| formula | space group | theory | result | measured |
|---|---|---|---|---|
| ScAm2NbO6 | P21/c | HSE | calculated lowest direct bandgap 0.90 eV | - |
| AgCuNp2O8 | P-1, No. 2 | HSE | calculated lowest direct bandgap 1.98 eV | - |
| rutile TiO2 | P42/mnm, No. 136 | revTPSS | calculated lowest direct bandgap 1.99 eV | smallest direct gap = 3.2 eV (rutile) |
| C4H9Cl3Sn | P21/m | HSE | calculated lowest direct bandgap 4.50 eV; calculated electronic band gap E_g with SOC included 4.51 eV; calculated direct gap E_g,dir with spin-orbit coupling included 4.51 eV | - |
| K2RhS2 | Immm, No. 71 | HSE | calculated lowest direct bandgap 1.41 eV | - |
| Tl2MnCrS4 | Fddd | HSE | calculated lowest direct bandgap 1.56 eV | - |
| CsRbMgSn | Amm2, No. 38 | HSE | calculated lowest direct bandgap 0.59 eV; calculated electronic band gap E_g with SOC included 0.49 eV; calculated direct gap E_g,dir with spin-orbit coupling included 0.60 eV | - |
| SrMg3SnN4 | Cm, No. 8 | HSE | calculated lowest direct bandgap 2.05 eV; calculated electronic band gap E_g with SOC included 2.03 eV; calculated direct gap E_g,dir with spin-orbit coupling included 2.05 eV | - |